## CuZn6 (space group Fm-3m)
TM results
volume of the conventional unit cell (Z = 4): 403.7 Å³
volume per atom: 14.42 Å³

## Al2Te3 (space group Cc)
r2SCAN+rVV10 results
volume of the conventional unit cell (20 atoms): 634.4 Å³

## SrCd2Sn2 (space group P21/m)
HSE06 results
volume of the conventional unit cell: 284.5 Å³
number of formula units Z: 2

## cubic SrTiO3 (space group Pm-3m)
PBEsol results
volume of the conventional unit cell (5 atoms): 59.23 Å³

## PbSrZr$_{2}$O$_{6}$ (space group #123)
SevenNet-l3i5 (machine-learned potential) results
volume of the conventional unit cell: 148.6 Å³
number of formula units Z: 1

## FeNiSi$_{2}$ (space group #4)
SevenNet-0 (machine-learned potential) results
volume of the conventional unit cell: 89.89 Å³
number of formula units Z: 2

## CsLiSnBr$_{4}$Cl$_{2}$ (space group #5)
rev-vdW-DF2 results
volume of the conventional unit cell (Z = 2): 644.9 Å³

## TiV$_{2}$W (space group #123)
r²SCAN results
volume of the conventional unit cell: 59.56 Å³
number of atoms in the cell: 4
volume per atom: 14.89 Å³

## Al5BP6 (space group Cm)
GFN1-xTB (tight binding) results
volume of the conventional unit cell: 474.3 Å³
number of formula units Z: 2

## MgCdZnSe$_{2}$S (space group #4)
PBEsol results
volume of the conventional unit cell: 291.3 Å³
number of formula units Z: 2

## Sr$_{2}$Mg$_{2}$Al$_{15}$ (space group #166)
r²SCAN results
volume of the conventional unit cell (hexagonal axes, Z = 3): 1106 Å³
volume per atom: 19.41 Å³

## W3MoSe8 (space group Imm2)
GFN1-xTB (tight binding) results
volume of the conventional unit cell: 457.0 Å³
number of formula units Z: 2
volume per atom: 19.04 Å³

## B1 LaSb
vdW-DF-cx results
volume of the conventional unit cell (Z = 4): 270.3 Å³
volume per atom: 33.79 Å³

## Cs$_{2}$ZnZrS$_{4}$ (space group #70)
r2SCAN+rVV10 results
volume of the conventional unit cell: 2052 Å³
number of formula units Z: 8

## ScBiO2Te (space group I4mm)
PBE results
volume of the conventional unit cell: 186.7 Å³
number of formula units Z: 2

## rock-salt ZrN
vdW-DF results
volume of the conventional unit cell (Z = 4): 100.2 Å³

## Bi$_{5}$Sb$_{3}$ (space group #160)
PET-OMAD-S (machine-learned potential) results
volume of the conventional unit cell (hexagonal axes): 787.0 Å³
number of atoms in the cell: 24

## ZrPtSn (space group P-62m)
SevenNet-0 (machine-learned potential) results
remark: doubtful: it relaxed to a cell whose proportions differ from the given one's by over 8%
volume of the conventional unit cell: 180.9 Å³
number of atoms in the cell: 9

## InAl$_{2}$SnSe$_{6}$ (space group #15)
r2SCAN+rVV10 results
volume of the conventional unit cell: 1016 Å³
number of formula units Z: 4
volume per atom: 25.39 Å³

## Sr$_{2}$PtZnN (space group #123)
vdW-DF3-opt2 results
volume of the conventional unit cell: 110.9 Å³
number of formula units Z: 1

## ZrSeTe (space group #156)
LDA results
volume of the conventional unit cell: 78.87 Å³
number of atoms in the cell: 3
volume per atom: 26.29 Å³

## Li$_{2}$SiN$_{2}$ (space group #122)
r2SCAN+rVV10 results
volume of the conventional unit cell: 179.6 Å³
number of formula units Z: 4
volume per atom: 8.980 Å³

## Zr6CO2 (space group P-31m)
r2SCAN+rVV10 results
volume of the conventional unit cell (Z = 1): 145.2 Å³

## BaCu8P4 (space group I4/m)
r²SCAN results
volume of the conventional unit cell: 394.7 Å³
number of formula units Z: 2